Computed values

[r2SCAN meta-GGA] PdIrO₄ [P2/m]: formation energy = -0.72 eV per atom
[r2SCAN meta-GGA] Sc5TaCo6 [Immm]: states at Fermi level with spin-orbit coupling = 0.31 per eV per atom, cohesive energy with spin-orbit coupling = 4.92 eV/atom
[PET-OMat-S (machine-learned potential)] MgIn₈ [I4/mmm]: formation energy = -0.02 eV per atom
[r2SCAN with HSE06 band edges] CuNbS₃ [Pnma], titanium dopant on a niobium site: transition level above valence band (0/-1) = 0.04 eV, transition level below conduction band (0/-1) = 0.97 eV
[r2SCAN+U shifted to the HSE06 gap] Li₅Ni₃Sn₂O₁₀ [P-1]: onset of direct absorption at 10 per μm = 1.56 eV, efficiency of an ideal solar cell 0.5 μm thick by direct absorption = 27.8 %
[r2SCAN meta-GGA] HfSiO₄/crystalline Ta₃HfN₄ interface, with 2 interfacial O atoms per nm² (remark: a learned potential made the glass; this method failed its lab check): effective work function = 5.541 eV
[r2SCAN meta-GGA] FeIn₂Si [Cm]: density = 6.92 g/cm³, energy above competing phases = 101 meV/atom, cohesive energy = 3.57 eV/atom, states at Fermi level = 0.38 per eV per atom
[r2SCAN meta-GGA] CaTi(BO₃)₂ [R-3], 300 K: frequency below which heat is carried (50%) = 103 cm-1, frequency below which heat is carried (90%) = 237 cm-1
[r2SCAN+rVV10] Sr₄NCl₅ [C2/m]: energy above hull = 89 meV/atom, cohesive energy = 4.28 eV/atom, density = 3.25 g/cm³
[r2SCAN meta-GGA] La₄FeIn [Immm]: electrons per atom (filled shells, La 5d) = 2.3, band centre from the Fermi level (filled shells, La 5d) = -1.36 eV, electrons per atom (filled shells, La 4f) = 0.1, band centre from the Fermi level (filled shells, La 4f) = -1.02 eV, electrons per atom (filled shells, Fe 3d) = 6.7, band centre from the Fermi level (filled shells, Fe 3d) = -2.31 eV
[r2SCAN+rVV10] HgMnCl₆ [C2/m]: formation energy = -0.97 eV per atom
[r2SCAN meta-GGA] ScRhPd₂ [P4/mmm]: formation energy = -0.73 eV per atom
[r2SCAN meta-GGA] SrCoAuP [P4/nmm]: largest spin moment within a sphere = 0.66 μB
[r2SCAN+rVV10] C₁₁H₁₀N₂O₄ [P-1]: nearest neighbours (H–N) = 1.03 Å, nearest neighbours (H–O) = 1.03 Å, nearest neighbours (C–H) = 1.07 Å, nearest neighbours (C–O) = 1.22 Å, nearest neighbours (C–N) = 1.34 Å, nearest neighbours (C–C) = 1.36 Å
[HSE06 hybrid DFT] SrCa₂V₂O₈ [R-3], (01-15) surface plane, O termination above O and O, from the bulk band edges: surface electron affinity = 3.00 eV
[r2SCAN meta-GGA] CsLaP₄O₁₂ [P2₁]: elastic constant (C44) = 30.5 GPa, elastic constant (C55) = 21.4 GPa, elastic constant (C66) = 24.3 GPa, elastic constant (C15) = 2.6 GPa, elastic constant (C25) = 7.5 GPa, elastic constant (C35) = -0.7 GPa
[r2SCAN meta-GGA] Ta2RhSi2 [C2/m]: interband ε2 (3 eV) = 18, interband ε2 (5 eV) = 11
[r2SCAN meta-GGA] YZr5Zn6 [Immm]: unscreened plasma energy of free electrons = 2.63 eV, least unscreened plasma energy over polarisations = 2.46 eV, lowest plasmon = 14.85 eV, sunlight absorbed by an opaque piece = 46 %, daylight through a 10 nm film = 20 %, width of hyperbolic range = 0.00 eV
[r2SCAN meta-GGA] Ce3FeAlS7 [P63], at 300 K: frequency below which heat is carried (50%) = 37 cm-1, frequency below which heat is carried (90%) = 120 cm-1
[SevenNet-l3i5+D3(BJ) (machine-learned potential)] CdSbO₂F [P2₁/m], (100) biaxial strain, ε = -0.5%: lowest optical phonon at the zone centre (negative if imaginary) = -48.42 cm⁻¹
[r2SCAN meta-GGA] Ta₄RuC₂ [Cmcm]: states at Fermi level with spin-orbit coupling = 0.42 per eV per atom, cohesive energy with spin-orbit coupling = 7.91 eV/atom
[r2SCAN+U] Sr2PbO4-type manganese orthogermanate: formation energy = -1.99 eV per atom
[GFN1-xTB (tight binding)] WZ gallium arsenide, (11-20) biaxial strain, ε = +1.5%: lowest optical phonon at the zone centre (negative if imaginary) = 49.05 cm⁻¹
[r2SCAN meta-GGA] Nb2PtAu [I4/mmm]: interband ε2 (3 eV) = 15, interband ε2 (5 eV) = 9.2
[r2SCAN meta-GGA] Zr₃NiAu₂Zn₃ [P-62m]: absorption of a small sphere in water (400 to 700 nm) = 15 μm²/μm³, absorption of a small sphere in water (700 to 1350 nm) = 4.5 μm²/μm³
[r2SCAN, against HSE06's band edges] Bi₁₄MoO₂₄ [P1], hydrogen in an interstitial position: defect's donor level, below the conduction-band bottom = 0.97 eV, defect's acceptor level, above the valence-band top = 2.83 eV, defect's deepest level, from the nearer band edge = 0.97 eV, formation energy of interstitial H⁺ at the valence-band top, from H2 gas = -1.82 eV
[r2SCAN meta-GGA] Sc₂GaN [R-3m]: resistivity at 300 K = 31.0 μΩ cm
[r2SCAN+rVV10] Ba₂FeAs₂ [Ibam]: net magnetic moment = 0.00 μB per atom
[r2SCAN meta-GGA] HfAsSe [Immm]: nearest neighbours (As–As) = 2.47 Å, nearest neighbours (Hf–Se) = 2.71 Å
[r2SCAN meta-GGA] NiCu10Al3 [P3m1], at 12 GPa (remark: doubtful): density of states within about 0.4 eV of the Fermi level = 0.362 states/eV per atom
[HSE06 hybrid DFT] ClF₅ (chlorine pentafluoride) [Cmc2₁]: theoretical least direct gap = 5.44 eV
[r2SCAN meta-GGA] C14 TiZn₂ [P6₃/mmc]: site moments (Ti) = 1.09 μB